{"compound": "Bi2Ge3Se6", "space_group": "R3m, no. 160", "method": "r2SCAN+SOC", "remark": "The undoped crystal's own electrons and holes change the coefficient by 10 μV/K or more up to 10²⁰ per cm³ at 300 K, up to 10²¹ at 600 K and up to 10²¹ at 900 K, and the second set's often at heavier doping and lower temperature too. Those values, of which some even have their sign reversed, hang on the overlap, and on giving electrons and holes the same relaxation time. r2SCAN can close a real gap. HSE06 gives these bands no gap", "undoped Seebeck coefficient at room temperature [uV/K]": -2, "undoped Seebeck coefficient at 600 K [uV/K]": -7, "undoped Seebeck coefficient at 900 K [uV/K]": -10}
{"compound": "baddeleyite (ZrO2)", "system": "pair made of Ta replacing Zr and Ca replacing Zr", "method": "DFT (r2SCAN)", "remark": "the host may rearrange around Ca_Zr–Ta_Zr(+1); the host may rearrange around Ca_Zr(0)", "binding energy of the complex for Ca(Zr)× + Ta(Zr)• → (Ca(Zr)–Ta(Zr))• (energy released on pairing) [eV]": 0.19}
{"compound": "CeSc2I6", "space_group": "C2/m, no. 12", "method": "r2SCAN+rVV10", "ΔE_f [eV atom⁻¹]": -1.36}
{"compound": "Th3P4-type La3Te4", "system": "+2% uniaxial strain along [110]", "method": "HSE12", "theoretical VBM–CBM gap [eV]": 0.00}
{"compound": "Mg4In2Sn3", "space_group": "P-1", "method": "DFT (r2SCAN)", "average Mg Bader charge [e]": 1.43, "average In Bader charge [e]": -1.03, "average Sn Bader charge [e]": -1.22}
{"compound": "Ca3Ir2Cu2Si4", "space_group": "Immm, no. 71", "method": "DFT (r2SCAN)", "5d orbital population per Ir atom (occupied states)": 8.2, "mean energy of the filled iridium 5d states measured from the Fermi level [eV]": -3.63, "3d orbital population per Cu atom (occupied states)": 9.8, "mean energy of the filled copper 3d states measured from the Fermi level [eV]": -3.48, "3p orbital population per Si atom (occupied states)": 3.4, "mean energy of the filled silicon 3p states measured from the Fermi level [eV]": -3.26}
{"compound": "C15H15BrO3", "space_group": "P21, no. 4", "method": "hybrid DFT (HSE06)", "theoretical VBM–CBM gap [eV]": 4.21}
{"compound": "NiCo3", "space_group": "Pm-3m, no. 221", "method": "DFT (r2SCAN)", "mass density [g cm⁻³]": 9.142, "average nearest-neighbor distance [Å]": 2.473, "a-axis length [Å]": 3.497, "average nearest-neighbor distance at the 12-coordinate Ni site [Å]": 2.473}
{"compound": "CoInSi", "space_group": "P21/m, no. 11", "system": "+2% biaxial strain in the (010) plane", "method": "PET-OMat-S (machine-learned potential)", "lowest zone-center optical phonon frequency (negative if imaginary) [1/cm]": 96.04}
{"compound": "Cs3YSc2Se6", "space_group": "C2/m", "method": "r2SCAN+rVV10", "m_e* (3° from c*) [m0]": 0.68, "electron mass transverse to that direction [m0]": 0.51}
{"compound": "Hf7ZrO16", "space_group": "P1", "method": "DFT (r2SCAN)", "remark": "signs depend on the cell's orientation", "r31^el [pm/V]": -0.59, "r32^el [pm/V]": 0.58, "r61^el [pm/V]": -0.62, "r62^el [pm/V]": 0.61, "r12^el [pm/V]": -0.64, "r21^el [pm/V]": 0.62}
{"compound": "ScPt2In2 (010) surface", "space_group": "Pmmn, no. 59", "method": "r2SCAN+rVV10", "work function [eV]": 4.09}
{"compound": "alpha-PrB3O6", "system": "at 300 K", "method": "DFT (r2SCAN)", "upper cut-off frequency enclosing 50% of the integrated spectral thermal conductivity κ(ω) for 100 nm grains [1/cm]": 104, "upper cut-off frequency enclosing 90% of the integrated spectral thermal conductivity κ(ω) for 100 nm grains [1/cm]": 631}
{"compound": "C16H19BrN2O2", "space_group": "P21, no. 4", "method": "hybrid DFT (HSE06)", "theoretical VBM–CBM gap [eV]": 4.19}
{"compound": "Rb2PbUS4", "space_group": "P2/m, no. 10", "method": "r2SCAN+rVV10", "electron effective mass along the b axis [m0]": 2.9, "c-axis electron effective mass [m0]": 5.1}
{"compound": "K3PbPu3Se8", "space_group": "R-3m, no. 166", "method": "r2SCAN+rVV10", "ΔE_f [eV atom⁻¹]": -1.53}